With revTPSS, we obtain for Rb3NbO8 in I-42m a cell volume (24 atoms) of 418.7 Å³. Calculations on RbKNb2O6 in Imm2 with DFT-HSE06 yield a unit cell volume (40 atoms) of 535.6 Å³.